{"compound": "InGaN2", "space_group": "#166", "method": "PET-OMAD-S (machine-learned potential)", "unit-cell volume (hexagonal axes) [Å³]": 132.1, "number of formula units Z": 3}
{"compound": "Sc3HfN4", "space_group": "#65", "method": "revTPSS", "unit-cell volume [Å³]": 183.0, "number of formula units Z": 2}
{"compound": "delafossite silver indium oxide", "space_group": "#166", "method": "HSEsol", "unit-cell volume (hexagonal axes) [Å³]": 172.1, "number of formula units Z": 3}
{"compound": "Bi2Cu2O5", "space_group": "#33", "method": "r2SCAN+rVV10", "unit-cell volume (36 atoms) [Å³]": 509.0}
{"compound": "HfZrN2", "space_group": "#8", "method": "SevenNet-l3i5 (machine-learned potential)", "unit-cell volume [Å³]": 382.8, "number of formula units Z": 8}
{"compound": "lithium yttrium bromide (Li3YBr6)", "space_group": "#12", "method": "r2SCAN+rVV10", "unit-cell volume [Å³]": 510.0, "number of formula units Z": 2, "volume per atom [Å³]": 25.50}
{"compound": "SrPd2Bi2", "space_group": "#11", "method": "r2SCAN+rVV10", "unit-cell volume (10 atoms) [Å³]": 251.1}
{"compound": "C15 YIr2", "method": "r2SCAN", "unit-cell volume [Å³]": 428.5, "number of atoms in the cell": 24}
{"compound": "PbGe3SSe3", "space_group": "#8", "method": "PBEsol+U", "unit-cell volume [Å³]": 367.1, "number of atoms in the cell": 16}
{"compound": "Ta3Nb2Si5", "space_group": "#71", "method": "PET-MAD-S 1.6 (machine-learned potential)", "unit-cell volume [Å³]": 334.8, "number of formula units Z": 2, "volume per atom [Å³]": 16.74}
{"compound": "zinc telluride (ZnTe)", "method": "r2SCAN+rVV10", "unit-cell volume [Å³]": 225.0, "number of atoms in the cell": 8}
{"compound": "ZrMoAl", "space_group": "#38", "method": "r2SCAN", "unit-cell volume (24 atoms) [Å³]": 429.1}